Simulation summary

r2SCAN+SOC gives TlMgGaF6 (Imma) a r2SCAN gap with the coupling of 5.55 eV.
r2SCAN+SOC predicts that Ba5Sb8S17 (C2/c, no. 15) has a r2SCAN gap with the coupling of 1.87 eV.
r2SCAN+SOC gives In3AgSb2Te2 (P-4m2, no. 115) a r2SCAN gap with the coupling of 0.00 eV.
r2SCAN+SOC gives SrRaO2 (R-3m, no. 166) a r2SCAN gap with the coupling of 2.81 eV.